We ran r²SCAN on CoSi2/Si (100), with segregated S and found that its γ_int is 1.08 J/m^2.

When BiInBr6 (C2) is calculated with r2SCAN shifted to the HSE06 gap+SOC, the long-wavelength refractive index is 2.18, the ε∞ is 4.75, the real refractive index (589 nm) is 2.32, the long-wavelength birefringence is 0.061, the birefringence (λ = 589 nm) is 0.077 and the Abbe number is 9.6.

When orthorhombic tridymite (SiO2) (C2221, No. 20) is calculated with HSE06+BSE, the binding energy of the lowest Q = 0 exciton is 1.425 eV and the index of refraction n at a wavelength of 589 nm accounting for electron-hole attraction is 1.558. Experiment gives SiO2 (amorphous, vitreous silica) a refractive index of 1.45. Experiment gives SiO2 (α-quartz, P3121) an exciton binding energy of 0.6 eV (single crystal, approximate, absorption edge minus first exciton peak).

When Sc6CBi2 (Fm-3m, No. 225) is calculated with r²SCAN, the scandium 3d density of states at the Fermi energy per eV per scandium atom is 0.76, the carbon 2p density of states at the Fermi energy per eV per carbon atom is 0.052, the bismuth 6s density of states at the Fermi energy per eV per bismuth atom is 0.015 and the bismuth 6p density of states at the Fermi energy per eV per bismuth atom is 0.051.

When a Tm4AsS3(100) slab (Pm-3m, No. 221) is calculated with r2SCAN+rVV10, the surface formation energy is 0.88 J/m^2.

We ran r2SCAN+U on FeBa3F9 (Pnma, No. 62) and found that its computed lowest direct bandgap is 3.99 eV.

We ran r2SCAN+SOC on TaSb2 (C2/m, No. 12) (remark: The undoped crystal's own electrons and holes change the coefficient by 10 μV/K or more up to 10²⁰ per cm³ at 300 K, up to 10²¹ at 600 K and up to 10²¹ at 900 K, and the second set's often at heavier doping and lower temperature too. Those values, of which some even have their sign reversed, hang on the overlap, and on giving electrons and holes the same relaxation time. HSE06 gives these bands no gap) and found that its intrinsic conductivity per unit relaxation time (σ/τ) at T = 300 K is 31 ×10¹⁸ per Ω m s, its intrinsic conductivity per unit relaxation time (σ/τ) at T = 600 K is 36 ×10¹⁸ per Ω m s and its intrinsic conductivity per unit relaxation time (σ/τ) at T = 900 K is 42 ×10¹⁸ per Ω m s.

We ran r²SCAN on the 119Sn Mössbauer spectrum of Sn2Pd2Y (P4/nmm, No. 129) and found that its mean IS (vs. CaSnO3 or SnO2) is 1.64 mm/s.

When Ni8Si2P (C2/m) is calculated with r²SCAN, the nickel 3d density of states at the Fermi energy per eV per nickel atom is 0.39, the silicon 3p density of states at the Fermi energy per eV per silicon atom is 0.21 and the phosphorus 3p density of states at the Fermi energy per eV per phosphorus atom is 0.18.

When RhInSr3O6 (R-3c, No. 167) (calculated at 300 K) is calculated with r²SCAN, the median free path ℓ of the phonons that carry heat is 29 nm, the median phonon group velocity (heat-carrying modes) is 3.0 km/s and the median relaxation time of heat-carrying phonons is 8.1 ps.

We ran r2SCAN+rVV10 on La6SbSe2S3 (C2/m, No. 12) and found that its optical dielectric constant (real part, 633 nm) is 0.75 and its ε2 at 633 nm is 2.8.

When HfZrIr6 (P4/mmm) is calculated with r²SCAN, the unscreened Drude plasma energy is 6.00 eV, the energy of the lowest plasmon mode is 13.96 eV, the solar absorptivity of the opaque material is 40 %, the visible transmittance T_vis at a film thickness of 10 nm is 24 %, the width of the energy range where the principal components of Re ε differ in sign is 0.00 eV and the average interband ε₂ between 800 and 2500 nm is 36.

When O on P's site in GeP2 (Pbam) (site 4h at 0.05 0.9 0.5, in the growth that favours it most) is calculated with r2SCAN+rVV10 with HSE06 band edges (remark: further charges may be stable), the defect formation energy of the +1 charge state for EF at the valence band edge is 1.13 eV, the defect formation energy of the 0 charge state for EF at the valence band edge is 2.04 eV and the defect formation energy of the -1 charge state for EF at the valence band edge is 2.92 eV.

We ran r²SCAN on Ca3Cu4Ge4 (Immm) and found that its optical dielectric constant (real part, 633 nm) is -3.1 and its ε2 at 633 nm is 9.3.

We ran HSE06 on a Ti dopant on a Zr site (TiZr) in a-Zr18.18Al18.18O63.64 (remark: this method failed its lab check; a learned potential made the glass) and found that its σ[ε(0/-1)] over sites, level referenced to the VBM is 0.36 eV.

When LaTaO4 (P2/c) is calculated with r2SCAN shifted to the HSE06 gap, the n (λ = 589 nm, E at 16° to c) is 2.02, the refractive index along the b axis at 589 nm is 2.05 and the principal refractive index at 589 nm (23° from a) is 2.15.

We ran r2SCAN+D3(BJ) on a sheet of InSb2Te4 (bilayer, 180° twist, Te above subsurface Te) and found that its bilayer E_bind per unit area is 0.367 J/m^2.

We ran r2SCAN+rVV10 shifted to the HSE06 gap on PaCe2Rb2Se6 (C2/m, No. 12) and found that its long-wavelength refractive index is 2.15, its ε∞ is 4.61, its real refractive index (589 nm) is 2.29, its long-wavelength birefringence is 0.174, its birefringence (λ = 589 nm) is 0.262 and its photon energy hν at the 1 per micron onset of direct absorption is 2.29 eV.

We ran r2SCAN with HSE06 band edges on an Al dopant on a Mg site (AlMg) in Mg2GeSe4 (Pnma, No. 62) (Wyckoff position 4a (0, 0, 0)) and found that its N_unpaired (q = +1) is 0.00, its N_unpaired (q = 0) is 1 and its N_unpaired (q = -1) is 0.00.

We ran HSEsol on a sheet of ordered AgBr0.5I0.5 and found that its computed bandgap energy is 2.77 eV.

We ran r2SCAN+rVV10 on ordered TaRhAs0.75P0.25 (Pm, No. 6) (remark: doubtful: it includes the strain energy of another functional's geometry) and found that its E_f is -0.62 eV atom⁻¹.

When AlPd6W (P4/mmm, No. 123) is calculated with r²SCAN, the zz component of the W electric-field-gradient tensor in its principal axis system is 3.56 ×10²¹ V/m², the quadrupole asymmetry parameter for tungsten is 0.00 and the zz component of the Al electric-field-gradient tensor in its principal axis system is 0.01 ×10²¹ V/m².

We ran r²SCAN on PtFe2Cr (P4/mmm, No. 123) and found that its ⟨q_Bader⟩(Cr) is 0.82 e, its ⟨q_Bader⟩(Fe) is 0.28 e and its ⟨q_Bader⟩(Pt) is -1.38 e.

We ran HSE06 on a random alloy of Zn0.625Cd0.375Te (P63mc, No. 186) and found that its computed bandgap energy is 1.99 eV.

When the 237Np Mössbauer spectrum of Np2TlCl7 (C2/m, No. 12) is calculated with r²SCAN, the Np isomer shift relative to NpAl2 is 32 mm/s.

When Ca3As2 (P-3m1, No. 164) is calculated with PBEsol, the E_f is -1.15 eV atom⁻¹.

We ran PBEsol+SOC on ordered Sn0.2Ge0.8 (R3m, No. 160) (remark: doubtful: it includes the strain energy of another functional's geometry) and found that its E_f is 0.04 eV atom⁻¹.

When Ru2ScBP (Cmcm, No. 63) is calculated with MACE-MPA-0 (machine-learned potential), the Hill shear modulus is 40.51 GPa, the Young's modulus E in the Hill approximation is 113.0 GPa, the VRH Poisson's ratio is 0.395, the polycrystalline longitudinal sound velocity is 5.930 km/s, the polycrystalline shear wave velocity is 2.468 km/s and the ΘD (elastic) is 341.5 K.

When Sn2NiCa (Cmcm, No. 63) is calculated with r²SCAN, the optical dielectric constant (real part, 633 nm) is 1.2 and the ε2 at 633 nm is 19.

When Cu2Ag2Pd3 (C2/m, No. 12) is calculated with LDA, the electronic density of states near the Fermi level (within about 0.2 eV) is 0.364 states/eV per atom.

When Zr3Sn2S5Se5 (P3m1) is calculated with HSE06+D3(BJ), the computed smallest direct gap is 1.633 eV and the directionally averaged hole effective mass (harmonic mean) is 0.284 mₑ.

When a Cl dopant on an O site (ClO) in AlLu3O6 (Cmc21, No. 36) (Wyckoff position 4a (0, 0.46, 0.71)) is calculated with r2SCAN with HSE06 band edges, the donor level (+/0) above Ev is 5.06 eV, the donor level (+/0) below Ec is 0.74 eV, the acceptor level (0/-) above Ev is 5.26 eV and the acceptor level (0/-) below Ec is 0.54 eV.